Computed values

Ag3SiF7 (space group Cm, no. 8); DFT (r2SCAN); static permittivity 10
NaNb3O8 (space group Pmmn); DFT (r2SCAN); static permittivity 16
BaZnV2O7 (space group P21/c, no. 14); DFT (r2SCAN); static permittivity 12
CrGeSe3 (space group R-3, no. 148); r²SCAN+rVV10 and HSE06; static permittivity 11
double perovskite Ca2CrSbO6; r²SCAN+U and HSE06; static permittivity 14
AgPN2 (space group I-42d), at 8 GPa; DFT (r2SCAN); static permittivity 10
Ba2SrO3 (space group Cmcm, no. 63), at 4.5 GPa; DFT (PBEsol); static permittivity 18
RbYIn2Cl6 (space group R3); DFT (PBEsol); static permittivity 12
C2H14Mn2N2O10P2 (space group P1); r²SCAN+U+rVV10 and HSE06; static permittivity 7
ordered Sn0.75Ge0.25O2 (space group P-4m2, no. 115), -1% biaxial strain in the (110) plane; DFT (PBEsol); static permittivity 16
CsAuS3 (space group C2/c, no. 15); DFT (PBEsol); static permittivity 9
ScGaZnO4 (space group R3m, no. 160), +1.5% biaxial strain in the (0001) plane; DFT (r2SCAN); static permittivity 15
MgMnSe2 (space group P-4m2); r²SCAN+rVV10 and HSE06; static permittivity 7
ordered Mg0.5Zn3.5SO3 (space group P3m1, no. 156); DFT (r2SCAN); static permittivity 9
MgZn2BeO4 (space group I-42m, no. 121); DFT (r2SCAN); static permittivity 8
ordered Sc0.5Ga0.25Al0.25N (space group I-4, no. 82), -3% uniaxial strain along [110]; DFT (PBEsol); static permittivity 12
RbBe2B2O4(BO3) (space group Pmn21); DFT (r2SCAN); static permittivity 5
ordered RuAs0.5P1.5 (space group Pm, no. 6); DFT (r2SCAN); static permittivity 30
CdHe2TiF6 (space group Fm-3m, no. 225); DFT (r2SCAN); static permittivity 6
Zn3Al2S5Se (space group R3, no. 146), -1.5% biaxial strain in the (0001) plane, other dimensions held; DFT (r2SCAN); static permittivity 8